We ran r2SCAN on Hf2Zr3Nb3N8 (Im-3m) (remark: the magnetic order is undecided) and found that its magnetic moment per atom is 0.00 μB per atom.

We ran r2SCAN+rVV10 on tetragonal Ta8Ru (I4/mmm) and found that its magnetic moment per atom is 0.00 μB per atom.

When tetragonal Rh2CrIn (I4/mmm) is calculated with r2SCAN, the magnetic moment per atom is 0.00 μB per atom.

We ran r2SCAN on trigonal La9Al3N2 (P-3m1) and found that its magnetic moment per atom is 0.10 μB per atom.

We ran r2SCAN on tetragonal barium carbodiimide and found that its magnetic moment per atom is 0.00 μB per atom.

When orthorhombic WV3O8 (Cmmm) (ε_biax = -1% in the (001) plane) is calculated with PBEsol, the magnetic moment per atom is 0.39 μB per atom.

We ran LDA on orthorhombic Ni4In (Imma) and found that its magnetic moment per atom is 0.14 μB per atom.

When C40 TaSi2 (P6422) is calculated with PBEsol, the magnetic moment per atom is 0.00 μB per atom.

We ran r2SCAN on tetragonal Mn3InAl5 (P4/nmm) (remark: the magnetic order is undecided) and found that its magnetic moment per atom is 0.01 μB per atom.

We ran r2SCAN on TiMo4Cr (C2/m) and found that its magnetic moment per atom is 0.00 μB per atom.

We ran r2SCAN on tetragonal Ce2ZnSb4 (P-4m2) and found that its magnetic moment per atom is 0.00 μB per atom.

When triclinic C26H28CoN2O10 (P-1) is calculated with r2SCAN+rVV10, the magnetic moment per atom is 0.04 μB per atom.

We ran r2SCAN+rVV10 on orthorhombic Sn2SbTe2 (Pmn21) and found that its magnetic moment per atom is 0.00 μB per atom.

When LiPdCrO4 (Imma) is calculated with r2SCAN+U, the magnetic moment per atom is 0.00 μB per atom.

We ran r2SCAN on hexagonal Sc6RuBi2 (P-62m) and found that its magnetic moment per atom is 0.07 μB per atom.

When orthorhombic Ni4Si (Cmmm) is calculated with r2SCAN (remark: the magnetic order is undecided), the magnetic moment per atom is 0.19 μB per atom.

When orthorhombic MoRe2B (Cmcm) is calculated with PBEsol, the magnetic moment per atom is 0.00 μB per atom.

When KPuO2(AsO4) (P-1) is calculated with r2SCAN, the magnetic moment per atom is 0.22 μB per atom.

When cubic MgCo6GaC2 (Fm-3m) (spins antiparallel between neighbouring (111) planes) is calculated with PBEsol (remark: doubtful), the magnetic moment per atom is 0.00 μB per atom.

We ran r2SCAN on orthorhombic ReMnGe2 (Pmc21) and found that its magnetic moment per atom is 0.00 μB per atom.

We ran r2SCAN on orthorhombic La2Mg3Ge3 (Pnma) and found that its magnetic moment per atom is 0.00 μB per atom.

We ran r2SCAN+rVV10 on hexagonal TaNb2B6 (P6/mmm) and found that its magnetic moment per atom is 0.00 μB per atom.

We ran r2SCAN+rVV10 on orthorhombic Rb6Si10O23 (Amm2) and found that its magnetic moment per atom is 0.00 μB per atom.

When V2BC (Cmcm) is calculated with r2SCAN, the magnetic moment per atom is 0.00 μB per atom.